First-principles data

| Crystal | Space group | Method | Result |
|---|---|---|---|
| Cs2SiOS2 | P-1 | r2SCAN+rVV10 | number of 3p electrons per sulfur atom in filled states 5.0; occupied S 3p band centre relative to the VBM -1.03 eV |
| PdSn2Zr6 | P-62m | r²SCAN | number of 4d electrons per zirconium atom in filled states 3.0; normalized first moment of the occupied Zr 4d projected density of states about EF -1.47 eV; number of 4d electrons per palladium atom in filled states 9.0; normalized first moment of the occupied Pd 4d projected density of states about EF -4.24 eV; number of 5s electrons per tin atom in filled states 1.3; normalized first moment of the occupied Sn 5s projected density of states about EF -7.82 eV |
| AsCuMg | P4/nmm | r²SCAN | number of 3d electrons per copper atom in filled states 9.8; occupied Cu 3d band centre relative to the VBM -3.74 eV; number of 4s electrons per arsenic atom in filled states 1.8; occupied As 4s band centre relative to the VBM -11.99 eV; number of 4p electrons per arsenic atom in filled states 4.7; occupied As 4p band centre relative to the VBM -4.06 eV |
| EuO8P2V | C2/m | r2SCAN+U | number of 5d electrons per europium atom in filled states 0.9; normalized first moment of the occupied Eu 5d projected density of states about EF -5.04 eV; number of 4f electrons per europium atom in filled states 6.6; normalized first moment of the occupied Eu 4f projected density of states about EF -0.70 eV; number of 3d electrons per vanadium atom in filled states 3.0; normalized first moment of the occupied V 3d projected density of states about EF -3.32 eV |
| Bi2La6Se3Te | C2/m | r2SCAN+rVV10 | number of 5d electrons per lanthanum atom in filled states 2.1; number of 4f electrons per lanthanum atom in filled states 0.2; normalized first moment of the occupied La 4f projected density of states about EF -2.01 eV; number of 6s electrons per bismuth atom in filled states 1.5; normalized first moment of the occupied Bi 6s projected density of states about EF -10.80 eV; number of 6p electrons per bismuth atom in filled states 3.6 |
| Br2Cl5K3Mn2 | I4/mmm | r2SCAN+U+rVV10 | number of 3p electrons per chlorine atom in filled states 5.7; occupied Cl 3p band centre relative to the VBM -2.25 eV |
| AcAl2Hg2 | P4/nmm | r²SCAN | number of 3p electrons per aluminum atom in filled states 2.6; normalized first moment of the occupied Al 3p projected density of states about EF -3.18 eV |
| AgMg3Pt2 | P4/mmm | r²SCAN | number of 5d electrons per platinum atom in filled states 9.4; normalized first moment of the occupied Pt 5d projected density of states about EF -3.49 eV; number of 4d electrons per silver atom in filled states 9.9; normalized first moment of the occupied Ag 4d projected density of states about EF -5.37 eV |
| I2La2Te | R-3m | r2SCAN+rVV10 | number of 5d electrons per lanthanum atom in filled states 2.2; number of 4f electrons per lanthanum atom in filled states 0.2; normalized first moment of the occupied La 4f projected density of states about EF -2.26 eV; number of 5s electrons per tellurium atom in filled states 1.5; normalized first moment of the occupied Te 5s projected density of states about EF -12.37 eV; number of 5p electrons per tellurium atom in filled states 4.2 |
| In2K2O6Ru | C2/m | r²SCAN | number of 4d electrons per ruthenium atom in filled states 5.8; occupied Ru 4d band centre relative to the VBM -3.56 eV; number of 2p electrons per oxygen atom in filled states 5.0; occupied O 2p band centre relative to the VBM -3.68 eV |
| ScHfRhPt | F-43m | r²SCAN | number of 5d electrons per platinum atom in filled states 8.9; normalized first moment of the occupied Pt 5d projected density of states about EF -4.36 eV |
| Ag2O4ScY | P-3m1 | r²SCAN | number of 2p electrons per oxygen atom in filled states 5.0; occupied O 2p band centre relative to the VBM -2.66 eV |
| PtRu3Si4Y2 | P-4m2 | r²SCAN | number of 3p electrons per silicon atom in filled states 2.8; normalized first moment of the occupied Si 3p projected density of states about EF -3.93 eV |
| Ag2GaZn4 | C2/m | r²SCAN | number of 4d electrons per silver atom in filled states 9.8; normalized first moment of the occupied Ag 4d projected density of states about EF -5.60 eV; number of 3d electrons per zinc atom in filled states 10; normalized first moment of the occupied Zn 3d projected density of states about EF -7.96 eV; number of 4s electrons per gallium atom in filled states 1.5; normalized first moment of the occupied Ga 4s projected density of states about EF -7.34 eV |
| GaO12P3Zr2 | R-3c | r²SCAN | number of 3p electrons per phosphorus atom in filled states 1.0; occupied P 3p band centre relative to the VBM -5.30 eV; number of 2p electrons per oxygen atom in filled states 5.0; occupied O 2p band centre relative to the VBM -2.96 eV |
| La2Rh4InGe3 | P-4m2 | r²SCAN | number of 5s electrons per indium atom in filled states 1.1; normalized first moment of the occupied In 5s projected density of states about EF -6.05 eV; number of 5p electrons per indium atom in filled states 1.9; normalized first moment of the occupied In 5p projected density of states about EF -3.37 eV; number of 4s electrons per germanium atom in filled states 1.3; normalized first moment of the occupied Ge 4s projected density of states about EF -9.15 eV |
| Al2CaGa | Pnma | r²SCAN | number of 4s electrons per gallium atom in filled states 1.2; normalized first moment of the occupied Ga 4s projected density of states about EF -6.45 eV; number of 4p electrons per gallium atom in filled states 2.8; normalized first moment of the occupied Ga 4p projected density of states about EF -2.38 eV; number of 3p electrons per aluminum atom in filled states 2.3; normalized first moment of the occupied Al 3p projected density of states about EF -2.94 eV |
| La2Co15Cu2 | R-3m | r²SCAN | number of 3d electrons per copper atom in filled states 9.7; normalized first moment of the occupied Cu 3d projected density of states about EF -3.33 eV |
| Cs2NaInAt6 | Fm-3m | r2SCAN+rVV10 | number of 5p electrons per cesium atom in filled states 6.0; occupied Cs 5p band centre relative to the VBM -7.95 eV; number of 5s electrons per indium atom in filled states 1.1; occupied In 5s band centre relative to the VBM -5.43 eV; number of 5p electrons per indium atom in filled states 1.7; occupied In 5p band centre relative to the VBM -5.13 eV |
| Ir2La3Mg3Pd | P-62m | r²SCAN | number of 5d electrons per lanthanum atom in filled states 2.4; normalized first moment of the occupied La 5d projected density of states about EF -2.38 eV; number of 4f electrons per lanthanum atom in filled states 0.2; normalized first moment of the occupied La 4f projected density of states about EF -1.87 eV; number of 5d electrons per iridium atom in filled states 8.2; normalized first moment of the occupied Ir 5d projected density of states about EF -2.35 eV |
| Cu2SnY2 | Cmmm | r²SCAN | number of 4d electrons per yttrium atom in filled states 2.2; normalized first moment of the occupied Y 4d projected density of states about EF -2.26 eV; number of 3d electrons per copper atom in filled states 9.7; normalized first moment of the occupied Cu 3d projected density of states about EF -3.39 eV; number of 5s electrons per tin atom in filled states 1.4; normalized first moment of the occupied Sn 5s projected density of states about EF -7.62 eV |
| AgPdSbO4 | Imma | r²SCAN | number of 5p electrons per antimony atom in filled states 1.1; occupied Sb 5p band centre relative to the VBM -6.48 eV; number of 2p electrons per oxygen atom in filled states 5.0; occupied O 2p band centre relative to the VBM -4.64 eV |
| Th7Ir3 | P63mc | r²SCAN | number of 6d electrons per thorium atom in filled states 2.8; normalized first moment of the occupied Th 6d projected density of states about EF -2.07 eV; number of 5f electrons per thorium atom in filled states 0.5; normalized first moment of the occupied Th 5f projected density of states about EF -1.76 eV; number of 5d electrons per iridium atom in filled states 7.8; normalized first moment of the occupied Ir 5d projected density of states about EF -3.25 eV |
| O6P2Sb | Cmcm | r²SCAN | number of 5s electrons per antimony atom in filled states 1.8; normalized first moment of the occupied Sb 5s projected density of states about EF -8.45 eV; number of 5p electrons per antimony atom in filled states 1.8; normalized first moment of the occupied Sb 5p projected density of states about EF -5.18 eV; number of 3p electrons per phosphorus atom in filled states 1.0; normalized first moment of the occupied P 3p projected density of states about EF -8.02 eV |